DFT results

V₂Zn₃Si₄O₁₄ (C2/c) was studied in r2SCAN+U, where its n(Zn 3d) per atom summed over filled states equals 9.9, its centroid of the occupied Zn 3d PDOS (E_VBM = 0) equals -6.51 eV, its n(V 3d) per atom summed over filled states equals 3.1, its centroid of the occupied V 3d PDOS (E_VBM = 0) equals -2.37 eV, its n(Si 3p) per atom summed over filled states equals 0.9 and its centroid of the occupied Si 3p PDOS (E_VBM = 0) equals -6.83 eV.

Within r2SCAN, PtIrGe₂ (P2₁/m) is found to have a n(Ir 5d) per atom summed over filled states of 8.1, an iridium 5d band centre (filled states only, Fermi level at zero) of -3.29 eV, a n(Pt 5d) per atom summed over filled states of 8.9, a platinum 5d band centre (filled states only, Fermi level at zero) of -4.16 eV, a n(Ge 4s) per atom summed over filled states of 1.4 and a germanium 4s band centre (filled states only, Fermi level at zero) of -9.49 eV.

scheelite-type W₂GdNaO₈ (I-4) was studied in r2SCAN, where its n(O 2p) per atom summed over filled states equals 4.8 and its centroid of the occupied O 2p PDOS (E_VBM = 0) equals -2.14 eV.

FeVGe (Ima2) was studied in r2SCAN, where its n(Ge 4p) per atom summed over filled states equals 3.2 and its germanium 4p band centre (filled states only, Fermi level at zero) equals -4.08 eV.

C₁₂H₁₀Cl₂N₂Zn (P-1) was studied in r2SCAN+rVV10, where its n(N 2p) per atom summed over filled states equals 3.6, its centroid of the occupied N 2p PDOS (E_VBM = 0) equals -4.83 eV, its n(H 1s) per atom summed over filled states equals 0.7, its centroid of the occupied H 1s PDOS (E_VBM = 0) equals -5.71 eV, its n(Zn 3d) per atom summed over filled states equals 10 and its centroid of the occupied Zn 3d PDOS (E_VBM = 0) equals -5.14 eV.

Fe₃MnW₂ (P6₃/mmc) was studied in r2SCAN, where its n(W 5d) per atom summed over filled states equals 5.1, its tungsten 5d band centre (filled states only, Fermi level at zero) equals -2.68 eV, its n(Mn 3d) per atom summed over filled states equals 5.7, its manganese 3d band centre (filled states only, Fermi level at zero) equals -3.04 eV, its n(Fe 3d) per atom summed over filled states equals 6.8 and its iron 3d band centre (filled states only, Fermi level at zero) equals -2.60 eV.

Within r2SCAN, CrCu₂Na₂Te₄ (C2/m) is found to have a n(Cu 3d) per atom summed over filled states of 9.8, a copper 3d band centre (filled states only, Fermi level at zero) of -2.54 eV, a n(Cr 3d) per atom summed over filled states of 4.8, a chromium 3d band centre (filled states only, Fermi level at zero) of -2.13 eV, a n(Te 5s) per atom summed over filled states of 1.8 and a tellurium 5s band centre (filled states only, Fermi level at zero) of -11.16 eV.

Within r2SCAN, Nb₂Y₂Ge₂C (I4/mmm) is found to have a n(Y 4d) per atom summed over filled states of 2.0, an yttrium 4d band centre (filled states only, Fermi level at zero) of -2.38 eV, a n(Nb 4d) per atom summed over filled states of 4.1, a niobium 4d band centre (filled states only, Fermi level at zero) of -2.82 eV, a n(Ge 4s) per atom summed over filled states of 1.3 and a germanium 4s band centre (filled states only, Fermi level at zero) of -8.93 eV.

Within r2SCAN, Sr2RhIrO8 (P-1) is found to have a n(Rh 4d) per atom summed over filled states of 6.7, a centroid of the occupied Rh 4d PDOS (E_VBM = 0) of -3.95 eV, a n(Ir 5d) per atom summed over filled states of 5.9, a centroid of the occupied Ir 5d PDOS (E_VBM = 0) of -5.73 eV, a n(O 2p) per atom summed over filled states of 4.8 and a centroid of the occupied O 2p PDOS (E_VBM = 0) of -3.04 eV.

C₇H₅CuN₅O₃ (P-1) was studied in r2SCAN+rVV10, where its n(Cu 3d) per atom summed over filled states equals 9.2, its centroid of the occupied Cu 3d PDOS (E_VBM = 0) equals -2.09 eV, its n(C 2p) per atom summed over filled states equals 2.3, its centroid of the occupied C 2p PDOS (E_VBM = 0) equals -5.43 eV, its n(O 2p) per atom summed over filled states equals 4.8 and its centroid of the occupied O 2p PDOS (E_VBM = 0) equals -3.52 eV.

Fr₃H₂I (P-3m1) was studied in r2SCAN+rVV10, where its n(H 1s) per atom summed over filled states equals 1.6, its centroid of the occupied H 1s PDOS (E_VBM = 0) equals -0.40 eV, its n(I 5p) per atom summed over filled states equals 5.7 and its centroid of the occupied I 5p PDOS (E_VBM = 0) equals -1.63 eV.

NiPdAs (P4/nmm) was studied in r2SCAN, where its n(Ni 3d) per atom summed over filled states equals 8.9, its nickel 3d band centre (filled states only, Fermi level at zero) equals -2.47 eV, its n(Pd 4d) per atom summed over filled states equals 9.2, its palladium 4d band centre (filled states only, Fermi level at zero) equals -3.45 eV, its n(As 4s) per atom summed over filled states equals 1.7 and its arsenic 4s band centre (filled states only, Fermi level at zero) equals -12.50 eV.

Within r2SCAN, CoHf₃C (Cmcm) is found to have a n(Hf 5d) per atom summed over filled states of 3.0, a hafnium 5d band centre (filled states only, Fermi level at zero) of -2.14 eV, a n(Co 3d) per atom summed over filled states of 7.8, a cobalt 3d band centre (filled states only, Fermi level at zero) of -1.91 eV, a n(C 2p) per atom summed over filled states of 3.4 and a carbon 2p band centre (filled states only, Fermi level at zero) of -3.07 eV.

Within r2SCAN+rVV10, C₃H₄N₂OS (P2₁/c) is found to have a n(N 2p) per atom summed over filled states of 3.8, a centroid of the occupied N 2p PDOS (E_VBM = 0) of -4.46 eV, a n(S 3p) per atom summed over filled states of 3.9 and a centroid of the occupied S 3p PDOS (E_VBM = 0) of -2.42 eV.

Within r2SCAN, LaCo2As2 (P4/nmm) is found to have a n(La 5d) per atom summed over filled states of 2.3, a n(La 4f) per atom summed over filled states of 0.2, a lanthanum 4f band centre (filled states only, Fermi level at zero) of -1.75 eV, a n(Co 3d) per atom summed over filled states of 8.0, a cobalt 3d band centre (filled states only, Fermi level at zero) of -1.62 eV and a n(As 4s) per atom summed over filled states of 1.5.

Within r2SCAN, CrAgGeSe₃ (Cmcm) is found to have a n(Ge 4p) per atom summed over filled states of 2.2, a n(Se 4p) per atom summed over filled states of 4.6 and a centroid of the occupied Se 4p PDOS (E_VBM = 0) of -2.82 eV.

CuFe₃Sb₁₂ (R-3) was studied in r2SCAN, where its n(Fe 3d) per atom summed over filled states equals 7.1, its iron 3d band centre (filled states only, Fermi level at zero) equals -1.48 eV, its n(Cu 3d) per atom summed over filled states equals 9.6, its copper 3d band centre (filled states only, Fermi level at zero) equals -3.87 eV, its n(Sb 5s) per atom summed over filled states equals 1.7 and its antimony 5s band centre (filled states only, Fermi level at zero) equals -9.21 eV.

matlockite-type GdOCl was studied in r2SCAN, where its n(Gd 5d) per atom summed over filled states equals 1.2, its centroid of the occupied Gd 5d PDOS (E_VBM = 0) equals -2.19 eV, its n(Gd 4f) per atom summed over filled states equals 7.1, its centroid of the occupied Gd 4f PDOS (E_VBM = 0) equals -2.39 eV, its n(O 2p) per atom summed over filled states equals 4.8 and its centroid of the occupied O 2p PDOS (E_VBM = 0) equals -1.45 eV.

InNa₃Rb₂O₄ (Pnnm) was studied in r2SCAN, where its n(Rb 4p) per atom summed over filled states equals 5.9, its centroid of the occupied Rb 4p PDOS (E_VBM = 0) equals -10.15 eV, its n(In 5s) per atom summed over filled states equals 0.8, its centroid of the occupied In 5s PDOS (E_VBM = 0) equals -5.26 eV, its n(In 5p) per atom summed over filled states equals 0.9 and its centroid of the occupied In 5p PDOS (E_VBM = 0) equals -1.61 eV.

Pu₂PaRb₃S₆ (C2/m) was studied in r2SCAN+rVV10, where its n(Rb 4p) per atom summed over filled states equals 6.0, its rubidium 4p band centre (filled states only, Fermi level at zero) equals -12.60 eV, its n(Pa 6d) per atom summed over filled states equals 2.4, its n(Pa 5f) per atom summed over filled states equals 1.8, its protactinium 5f band centre (filled states only, Fermi level at zero) equals -1.53 eV and its n(Pu 6d) per atom summed over filled states equals 1.8.

CuAg₂AsSe₄ (I-4) was studied in r2SCAN+rVV10, where its n(Ag 4d) per atom summed over filled states equals 9.8, its silver 4d band centre (filled states only, Fermi level at zero) equals -3.84 eV, its n(Cu 3d) per atom summed over filled states equals 9.7, its copper 3d band centre (filled states only, Fermi level at zero) equals -2.30 eV, its n(As 4s) per atom summed over filled states equals 1.6 and its arsenic 4s band centre (filled states only, Fermi level at zero) equals -12.76 eV.

Within r2SCAN, IrCo₂W (Ama2) is found to have a n(W 5d) per atom summed over filled states of 5.0, a tungsten 5d band centre (filled states only, Fermi level at zero) of -3.60 eV, a n(Co 3d) per atom summed over filled states of 7.8, a cobalt 3d band centre (filled states only, Fermi level at zero) of -2.33 eV, a n(Ir 5d) per atom summed over filled states of 7.9 and an iridium 5d band centre (filled states only, Fermi level at zero) of -4.18 eV.

Within r2SCAN+U, FeNa₃O₃ (Cc) is found to have a n(Fe 3d) per atom summed over filled states of 5.8, a centroid of the occupied Fe 3d PDOS (E_VBM = 0) of -4.72 eV, a n(O 2p) per atom summed over filled states of 5.3 and a centroid of the occupied O 2p PDOS (E_VBM = 0) of -1.85 eV.

Within r2SCAN, RhNi₂La₄ (Fdd2) is found to have a n(La 5d) per atom summed over filled states of 2.2, a lanthanum 5d band centre (filled states only, Fermi level at zero) of -2.03 eV, a n(La 4f) per atom summed over filled states of 0.2, a lanthanum 4f band centre (filled states only, Fermi level at zero) of -1.77 eV, a n(Ni 3d) per atom summed over filled states of 8.9 and a nickel 3d band centre (filled states only, Fermi level at zero) of -1.96 eV.